Simulation summary

## La2NiAlO6 in R-3, spins alternating (10-11) planes
GGA-PBEsol results
magnetic moment: 0.00 μB per atom

## HfRhZn2 in Pmmn
r2SCAN meta-GGA results
mean Bader atomic volume of hafnium: 13.4 Å3
mean Bader atomic volume of rhodium: 19.7 Å3
mean Bader atomic volume of zinc: 14.2 Å3